DFT results

At the PBEsol+DMFT level, Mn2SiGe3 (Amm2, #38) (remark: not the ground state) shows a Sommerfeld coefficient of 76.26 mJ/(mol K²).
At the PBEsol+DMFT level, NiSi2P3 (Imm2, #44) (+2% uniaxial strain parallel to [100]) shows a Sommerfeld coefficient of 4.608 mJ/(mol K²).